Calculated properties

Q: What does DFT (PBEsol) give for Fr2CsScF6 (I4/m)?
A: The maximum zone-centre vibrational frequency of the computational cell is 484.5 1/cm.

Task: estimate the r2SCAN meta-GGA result for ordered Mg0.4Cd0.6S (Imm2).
Answer: maximum zone-centre vibrational frequency of the computational cell 354.6 1/cm

Task: estimate the PET-OMAD-S (machine-learned potential) result for Rh5Pb (P2/m).
Answer: maximum zone-centre vibrational frequency of the computational cell 226.2 1/cm

Q: What does HSE06 hybrid DFT give for cuprous tetrachloroaluminate (CuAlCl4) (I-4)?
A: The maximum zone-centre vibrational frequency of the computational cell is 503.7 1/cm.

Task: estimate the MACE-MPA-0 (machine-learned potential) result for a 2D slab of Sn3TeSeS4.
Answer: maximum zone-centre vibrational frequency of the computational cell 280.8 1/cm and mixing enthalpy ΔH_mix with respect to Sn3Se2S4 and Sn3Te2S4 in the same 2D structure 0.487 meV atom⁻¹

Q: What does DFT (PBEsol) give for Ba2TiRuO6 (Fm-3m)?
A: The maximum zone-centre vibrational frequency of the computational cell is 730.7 1/cm, the ν_VRH is 0.260, the isotropic aggregate V_P is 6.870 km s⁻¹, the transverse acoustic velocity v_T in polycrystalline form is 3.910 km s⁻¹ and the elastic Debye temperature θ_D is 557.6 K.